When InBi (space group Immm) is calculated with r²SCAN+rVV10, the dNN(In–Bi) is 3.11 Å. We ran r2SCAN meta-GGA on Fe2NiIr (space group Cmmm) and found that its dNN(Fe–Ir) is 2.56 Å and its dNN(Fe–Ni) is 2.56 Å. When orthorhombic AlCo6Ga5 (space group Cmmm, No. 65) is calculated with r2SCAN meta-GGA, the dNN(Co–Ga) is 2.46 Å and the dNN(Co–Al) is 2.47 Å. We ran r²SCAN+U on tetragonal HfMnO6Ti (space group P42nm, No. 102) and found that its dNN(Mn–O) is 1.90 Å, its dNN(Ti–O) is 1.96 Å and its dNN(Hf–O) is 2.06 Å. We ran r²SCAN+U+rVV10 on Mg2CoBr6 (space group P-31m) and found that its dNN(Co–Br) is 2.61 Å and its dNN(Mg–Br) is 2.66 Å. We ran r²SCAN+rVV10 on triclinic BrFGa (space group P-1, No. 2) and found that its dNN(Ga–F) is 1.88 Å and its dNN(Ga–Br) is 2.37 Å. When TiSn4O10 (space group P-1) is calculated with r2SCAN meta-GGA, the dNN(Ti–O) is 1.96 Å and the dNN(Sn–O) is 2.03 Å. When tetragonal Ga4HfMn2 (space group I4/mmm, No. 139) is calculated with r2SCAN meta-GGA, the smallest gallium–gallium separation d_min is 2.52 Å, the smallest manganese–manganese separation d_min is 2.60 Å and the dNN(Hf–Ga) is 2.76 Å. We ran r2SCAN meta-GGA on rhombohedral Ca2La2Pt3 (space group R-3m, No. 166) and found that its dNN(La–Pt) is 2.97 Å and its dNN(Ca–Pt) is 3.04 Å. When orthorhombic AmLaS3 (space group Pnma, No. 62) is calculated with r2SCAN meta-GGA, the dNN(Am–S) is 2.81 Å and the dNN(La–S) is 2.88 Å. When cubic AgAuGaSc (space group F-43m, No. 216) is calculated with r2SCAN meta-GGA, the dNN(Ag–Ga) is 2.84 Å, the dNN(Sc–Ag) is 2.84 Å and the dNN(Sc–Au) is 2.84 Å. When Sc2Te3 (space group P-1) is calculated with r²SCAN+rVV10, the dNN(Sc–Te) is 2.88 Å. When monoclinic Ag3Ba3In8 (space group C2/m, No. 12) is calculated with r2SCAN meta-GGA, the dNN(Ag–In) is 2.86 Å and the dNN(Ba–In) is 3.50 Å. When Ca5Mg3Cl16 (space group Cm) is calculated with r²SCAN+rVV10, the dNN(Mg–Cl) is 2.49 Å and the dNN(Ca–Cl) is 2.68 Å. When orthorhombic Ca7N6Si (space group Pbcn, No. 60) is calculated with r2SCAN meta-GGA, the dNN(Si–N) is 1.77 Å and the dNN(Ca–N) is 2.34 Å. When monoclinic PaPmS6Sr2 (space group P21/c, No. 14) is calculated with r²SCAN+rVV10, the dNN(Pa–S) is 2.62 Å, the dNN(Pm–S) is 2.78 Å and the dNN(Sr–S) is 2.97 Å.